{"formula": "RbAgSnBi2", "sg": "I-4m2", "xc": "DFT-r2SCAN", "cell volume V [Å³]": 340.1, "number of formula units Z": 2}
{"formula": "Pd2SnBi2", "sg": "Pnma", "xc": "r2SCAN+rVV10", "cell volume V [Å³]": 465.8, "number of formula units Z": 4, "volume per atom [Å³]": 23.29}
{"formula": "NaPd2", "sg": "Fd-3m", "xc": "DFT-r2SCAN", "cell volume V [Å³]": 424.8, "number of formula units Z": 8, "volume per atom [Å³]": 17.70}
{"formula": "CoInSn2", "sg": "P-6m2", "xc": "MACE-MPA-0 (machine-learned potential)", "cell volume V (Z = 2) [Å³]": 178.9}
{"formula": "Ti6C5", "sg": "P-3m1", "xc": "DFT-r2SCAN", "cell volume V [Å³]": 121.3, "number of atoms in the cell": 11}
{"formula": "Cd5HgSe4Te2", "sg": "P3m1", "xc": "r2SCAN-L", "cell volume V [Å³]": 377.8, "number of atoms in the cell": 12, "volume per atom [Å³]": 31.49}
{"formula": "Ag2AlSn3Ge3", "sg": "Pmma", "xc": "DFT-r2SCAN", "cell volume V (Z = 8) [Å³]": 1758}
{"formula": "Mg2CrSbO6", "sg": "P21/m", "xc": "r2SCAN+U", "cell volume V (Z = 2) [Å³]": 203.6, "volume per atom [Å³]": 10.18}